Calculated properties

Formula; Symmetry; Case; Theory; Binding energy of the first direct exciton [eV]; n(589 nm) with excitonic effects
dichlorodifluoromethane; Fdd2, no. 43; at 1 gigapascals; HSE06+BSE; 3.344; 1.635
AgSnGaF₆; P3, no. 143; -; HSE06+BSE; 2.242; 1.921